Calculated properties

r²SCAN gives tetragonal Be2CaN2 [I4/mcm, #140] (partner: Ag(111)) a r²SCAN adhesion energy per unit area on silver (111) of 0.40 J m-2, a r2SCAN wetting ratio with Ag(111) of 0.22 and a r2SCAN interface energy with Ag(111) of 1.60 J m-2.